Calculated properties

Formula  Symmetry  Functional  Total spin moment [μB per formula unit]
Fe₂AgLiTe₄  I4̄2m, No. 121  r²SCAN+rVV10  0.00